Computed values

* Cr2S8TlV3 in Cm: r²SCAN effective density of states for holes at T = 300 K 4.4e+19 cm⁻³, energy offset ΔE to the next same-spin valence band 0.25 eV, ΔE to VB top of opposite spin 0.07 eV
* SrCaZnSb2 in Cmc21: r²SCAN + spin-orbit coupling (remark: The undoped crystal's own electrons and holes change the coefficient by 10 μV/K or more up to 10¹⁹ per cm³ at 600 K and up to 10¹⁹ at 900 K, and the second set's often at heavier doping and lower temperature too. Those values, of which some even have their sign reversed, hang on the gap, and on giving electrons and holes the same relaxation time. r2SCAN usually makes a gap too narrow. HSE06 gives these bands a gap of 0.42 eV) Seebeck tensor component Saa at 300 K without doping -389 uV/K, Seebeck tensor component Saa at 600 K without doping -238 uV/K, Seebeck tensor component Saa at 900 K without doping -187 uV/K, thermopower S (undoped, b direction, 300 K) 181 uV/K, thermopower S (undoped, b direction, 600 K) 133 uV/K, thermopower S (undoped, b direction, 900 K) 124 uV/K
* NaCl-type HgPo: r²SCAN+rVV10 crystallographic density Dx 11.41 g/cm³, energy relative to competing phases 56 meV atom⁻¹, E_coh 1.58 eV atom⁻¹, electronic DOS g(EF) 0.60 per eV per atom [experiment: density = 11.1 g/cm³ (halite type)]
* ordered Mg0.25Cd0.25Zn0.5Te0.25Se0.75 in Pm: HSE06 ΔHf -0.9 eV atom⁻¹
* Ag4P2S7 in C2/c, S-site N, Wyckoff position 4e at (0, -0.0, 0.25): r²SCAN with HSE06 band edges E(-1/0) - E_VBM 0.15 eV, E_CBM - E(-1/0) 2.75 eV
* GdY2Rh2PdTl3 in Amm2: r²SCAN D(EF) with spin-orbit interaction 0.57 per eV per atom
* NaCuMnTe2 in P3m1: GGA-PBEsol net spin moment 1.0 μ_B/atom
* Rb2Ba3Cu2Sb2S10 in C2/m: r²SCAN+rVV10 E_above_hull 0.0 meV atom⁻¹, E_coh 4.04 eV atom⁻¹, crystallographic density Dx 4.36 g/cm³, formation enthalpy with spin-orbit coupling -1.249 eV atom⁻¹